Compound & Symmetry & Theory & Result \\
\hline
ZnTiTeO$_6$ & No. 163 & r²SCAN & zinc 3d occupation number per atom 10; zinc 3d band centre (filled states only, valence band top at zero) -3.96 eV; titanium 3d occupation number per atom 1.9; titanium 3d band centre (filled states only, valence band top at zero) -2.99 eV; tellurium 5s occupation number per atom 0.7; tellurium 5s band centre (filled states only, valence band top at zero) -9.19 eV \\
LaAu$_2$Zn$_5$ & No. 71 & r²SCAN & lanthanum 5d occupation number per atom 2.6; occupied La 5d band centre relative to E$_F$ -2.28 eV; lanthanum 4f occupation number per atom 0.2; occupied La 4f band centre relative to E$_F$ -1.75 eV; gold 5d occupation number per atom 9.7; occupied Au 5d band centre relative to E$_F$ -5.10 eV \\
Fe(SO$_4$)$_2$ & No. 1 & r2SCAN+U & iron 3d occupation number per atom 5.6; iron 3d band centre (filled states only, valence band top at zero) -6.20 eV; sulfur 3p occupation number per atom 1.2; sulfur 3p band centre (filled states only, valence band top at zero) -6.24 eV; oxygen 2p occupation number per atom 4.8; oxygen 2p band centre (filled states only, valence band top at zero) -3.17 eV \\
Y$_3$Pt$_2$Sn$_3$ & No. 63 & r²SCAN & yttrium 4d occupation number per atom 2.0; occupied Y 4d band centre relative to E$_F$ -2.44 eV; platinum 5d occupation number per atom 9.0; occupied Pt 5d band centre relative to E$_F$ -3.69 eV; tin 5s occupation number per atom 1.3; occupied Sn 5s band centre relative to E$_F$ -8.01 eV \\
ZnVF$_6$ & No. 12 & r2SCAN+U & zinc 3d occupation number per atom 9.9; zinc 3d band centre (filled states only, valence band top at zero) -4.24 eV; vanadium 3d occupation number per atom 2.7; vanadium 3d band centre (filled states only, valence band top at zero) -4.05 eV; fluorine 2p occupation number per atom 5.6; fluorine 2p band centre (filled states only, valence band top at zero) -4.16 eV \\
CsRb$_2$Te$_2$ & No. 63 & r2SCAN+rVV10 & tellurium 5p occupation number per atom 5.0; occupied Te 5p band centre relative to E$_F$ -2.18 eV \\
Ba$_2$AlRuO$_6$ & No. 166 & r²SCAN & oxygen 2p occupation number per atom 5.1; oxygen 2p band centre (filled states only, valence band top at zero) -2.66 eV \\
Li$_4$PdSnO$_6$ & No. 5 & r²SCAN & oxygen 2p occupation number per atom 5.1; oxygen 2p band centre (filled states only, valence band top at zero) -2.36 eV \\
YCoP & No. 109 & r²SCAN & yttrium 4d occupation number per atom 2.2; occupied Y 4d band centre relative to E$_F$ -2.84 eV; cobalt 3d occupation number per atom 8.0; occupied Co 3d band centre relative to E$_F$ -1.69 eV; phosphorus 3p occupation number per atom 3.9; occupied P 3p band centre relative to E$_F$ -4.11 eV \\
CeZrN$_2$Te & No. 11 & r²SCAN & nitrogen 2p occupation number per atom 3.9; nitrogen 2p band centre (filled states only, valence band top at zero) -3.11 eV; tellurium 5s occupation number per atom 1.7; tellurium 5s band centre (filled states only, valence band top at zero) -10.69 eV; tellurium 5p occupation number per atom 4.6; tellurium 5p band centre (filled states only, valence band top at zero) -2.18 eV \\
Mn$_3$Si$_2$Se$_6$ & No. 163 & r²SCAN & manganese 3d occupation number per atom 5.3; manganese 3d band centre (filled states only, valence band top at zero) -3.08 eV; silicon 3p occupation number per atom 2.4; selenium 4p occupation number per atom 4.8; selenium 4p band centre (filled states only, valence band top at zero) -3.04 eV \\
double perovskite Cs$_2$NaErCl$_6$ & - & r2SCAN+rVV10 & cesium 5p occupation number per atom 6.0; cesium 5p band centre (filled states only, valence band top at zero) -5.79 eV; erbium 5d occupation number per atom 1.7; chlorine 3p occupation number per atom 5.6; chlorine 3p band centre (filled states only, valence band top at zero) -1.02 eV \\